DFT results

The neutral Nb_Ta defect (site 1 of 2) in triclinic ordered TiTa0.75Nb0.25C2 (P-1, #2) (32-atom cell, from the pure elements) was studied in PBEsol, where its formation energy equals 0.20 eV.
Within PBEsol, a neutral O interstitial in Ta4Nb3VC8 (P2/m) (32-atom cell, from the pure elements) is found to have a formation energy of 2.17 eV.